Computed values

r2SCAN+rVV10 run on CuCF6 (P21) finished: largest atomic magnetic moment = 0.74 μB, net magnetization = 0.00 T, energy of the lowest non-ferromagnetic order relative to the ferromagnetic state = -29 meV per magnetic atom
r2SCAN+rVV10 run on Mn3SiSe5 (I-4m2) finished: largest atomic magnetic moment = 4.20 μB, net magnetization = 0.00 T, Fermi-level spin polarization magnitude = 0.00 %, energy of the lowest non-ferromagnetic order relative to the ferromagnetic state = -16 meV per magnetic atom